compound	space group	method	remark	result
lanthanum gadolinium fluoride LaGdF6	P-6m2	DFT-r2SCAN	the magnetic order is undecided	total spin moment 7.00 μB/formula unit
intermetallic TaMo	Cmmm	DFT-r2SCAN	-	magnetic moment per formula unit 0.00 μB
Tl2Ti2O7	C2/m	DFT-r2SCAN	-	magnetic moment 0.00 μB per formula unit
intermetallic Y2MgCu2	P4/mbm	DFT-PBE	-	net magnetic moment 0.00 μB/formula unit